Simulation summary

monoclinic Pd₂Pt₃Te (C2/m, no. 12) was studied in PBEsol, where its conventional cell volume equals 192.3 Å³ and its number of atoms in the cell equals 12.
Within r²SCAN, trigonal La₆Al₁₄Sn₁₈Ge₂Sb₁₉ (P3̄m1, no. 164) is found to have a conventional cell volume of 1894 Å³ and a number of formula units Z of 1.
Within LDA, tetragonal TaIrNiZn (I4̄m2, no. 119) is found to have a conventional cell volume of 107.7 Å³ and a number of formula units Z of 2.
PbGeTe2 (R3m) was studied in r²SCAN+rVV10, where its conventional cell volume (hexagonal axes, 12 atoms) equals 365.4 Å³ and its volume per atom equals 30.45 Å³.
Within r²SCAN, tetragonal HfTe₄ (P4/mcc, no. 124) is found to have a conventional cell volume (10 atoms) of 323.5 Å³.
Within AM05, tetragonal Ag₂CuSn (I4̄m2, no. 119) is found to have a conventional cell volume of 134.4 Å³ and a number of atoms in the cell of 8.
orthorhombic NiAuIn (Imma, no. 74) was studied in PET-OMat-S (machine-learned potential), where its conventional cell volume (Z = 4) equals 226.4 Å³ and its volume per atom equals 18.87 Å³.
Within r²SCAN, tetragonal TaAu₂Zn (P4/mmm, no. 123) is found to have a conventional cell volume (Z = 1) of 65.92 Å³ and a volume per atom of 16.48 Å³.
Within PBE, cubic Ga₈PN₇ (Fm3̄m, no. 225) is found to have a conventional cell volume (Z = 4) of 688.3 Å³.
trigonal ZrTaNb₄N₆ (P3m1, no. 156) was studied in PBE, where its conventional cell volume (Z = 1) equals 133.7 Å³.
Within PBE, MgW (Cmmm) is found to have a conventional cell volume of 67.82 Å³ and a number of atoms in the cell of 4.
hexagonal ordered BSe₀.₅S₀.₅ (P6₃mc, no. 186) was studied in r²SCAN, where its conventional cell volume (8 atoms) equals 127.1 Å³ and its volume per atom equals 15.89 Å³.